DFT results

Compound, Theory, Remark, Result
"4H-SiC, doped with 10^18 cm⁻³ Al, grown at 1400 °C with anion share 1", our DFT code (r2SCAN), an upper limit, decimal logarithm of the compensation charge density in cm⁻³ 12
WSe2 grown at 1100 °C (anion share 0.65) with Nb at a doping level of 10^20.6 cm⁻³, our DFT code (r2SCAN), an upper limit, decimal logarithm of the compensation charge density in cm⁻³ 12
WS2 grown at 900 °C (anion share 0) with Nb at a doping level of 10^17 cm⁻³, VASP (PBEsol), an upper limit, decimal logarithm of the compensation charge density in cm⁻³ 12
GaSb grown at 500 °C (anion share 0.55) with Zn at a doping level of 10^17.6 cm⁻³, our DFT code (r2SCAN), an upper limit, decimal logarithm of the compensation charge density in cm⁻³ 12
germanium containing 10^20.45 gallium atoms per cm³ and grown at 450 °C, "HSE (25% exact exchange in Si, 33% in Ge) defect energies in mass action", an upper limit, decimal logarithm of the compensation charge density in cm⁻³ 12
"GaAs, doped with 10^16.87 cm⁻³ Mg, grown at 930 °C with anion share 0 and 10^−2 bar of hydrogen, annealed at 500 °C", VASP (PBEsol), -, decimal logarithm of the compensation charge density in cm⁻³ 13.51; chemical potential excess over saturation -0.805 eV
GaP grown at 750 °C (anion share 0.3) with Be at a doping level of 10^17.3 cm⁻³, our DFT code (r2SCAN), an upper limit, decimal logarithm of the compensation charge density in cm⁻³ 12
"diamond (C), doped with 10^18.5 cm⁻³ B, grown at 1600 °C", our DFT code (r2SCAN), an upper limit, decimal logarithm of the compensation charge density in cm⁻³ 12